Calculated properties

| crystal | space group | method | result |
|---|---|---|---|
| Na3Mn2USe6 | C2/m | r²SCAN | average Bader volume per Na atom 9.5 Å^3; average Bader volume per Mn atom 12.8 Å^3; average Bader volume per U atom 19.5 Å^3; average Bader volume per Se atom 34.6 Å^3 |
| MgPt2P | #62 | r²SCAN | average Bader volume per Mg atom 5.6 Å^3; average Bader volume per Pt atom 21.4 Å^3; average Bader volume per P atom 14.5 Å^3 |
| Hg3PI3 | Pm | r2SCAN+rVV10 | average Bader volume per Hg atom 26.4 Å^3; average Bader volume per P atom 22.3 Å^3; average Bader volume per I atom 45.1 Å^3 |
| SrH2Cl2 | #12 | r2SCAN+rVV10 | average Bader volume per Sr atom 19.4 Å^3; average Bader volume per H atom 9.6 Å^3; average Bader volume per Cl atom 36.3 Å^3 |